DFT results

* Fe5Cr3Ge3 [No. 156]: PBE volume of the unit cell (Z = 1) 134.1 Å³
* NbBiO4 [No. 8]: r²SCAN volume of the conventional unit cell (12 atoms) 185.4 Å³
* CdZnPbO4 [Imma]: PET-OMat-S (machine-learned potential) unit cell volume 395.7 Å³, number of atoms in the cell 28
* zinc-blende CdTe [F-43m]: PET-OMAD-S+D3(BJ) (machine-learned potential) volume of the conventional unit cell 263.7 Å³, number of atoms in the cell 8
* TaHfCN [No. 123]: r²SCAN unit-cell volume (Z = 1) 45.48 Å³
* TlAu3Si [No. 38]: r²SCAN volume of the conventional unit cell (Z = 2) 217.4 Å³
* NaB [P63/mmc]: r²SCAN volume of the unit cell 59.90 Å³, number of formula units Z 2
* Ga2InAs3 [No. 44]: PET-MAD-S 1.6+D3(BJ) (machine-learned potential) unit cell volume 290.4 Å³, number of formula units Z 2